DFT results

r2SCAN gives Sr2Al3Ge in P-6m2 a magnetization M of 0.00 μ_B/atom.
r2SCAN gives wurtzite LiBr in P63mc a magnetization M of 0.00 μ_B/atom.
HSE06 gives tetragonal FePd₃ (100) in I4/mmm, #139 (7.7 Å thin film) a magnetization M of 1.04 μ_B/atom.
r2SCAN+rVV10 gives monoclinic Tl₂Cr₂SnSe₆ in C2/m, #12 a magnetization M of 0.00 μ_B/atom.
r2SCAN+rVV10 predicts that trigonal TlBi₃Te₂ in P3̄m1, #164 has a magnetization M of 0.00 μ_B/atom.
r2SCAN predicts that monoclinic CaLaO(O₂)F in Cm, #8 has a magnetization M of 0.00 μ_B/atom.
r2SCAN gives Ni2IrCu in P4/mmm a magnetization M of 0.00 μ_B/atom.
r2SCAN predicts that tetragonal Mn₃Pt in P4̄m2, #115 (uniaxial [100] strain of +1.6%) has a magnetization M of 0.00 μ_B/atom.